Computed values

Compound, Space group, System, Method, "Coherence length without defects in r2SCAN, with any correction for spin-orbit coupling [nm]", "Spread of the superconducting gap over the Fermi surface in r2SCAN, with any correction for spin-orbit coupling [%]", "Product of λ and the phonons' mean square energy in r2SCAN, with any correction for spin-orbit coupling [meV²]", Thermodynamic critical field at 0 K [mT]
Nb5TlPb2Te2 (niobium thallium lead telluride), "P4/mmm, tetragonal", spin-orbit: if heavy, "Eliashberg theory (on r2SCAN's linear response, with PBEsol's spin-orbit correction)", 17, 78, 232, 153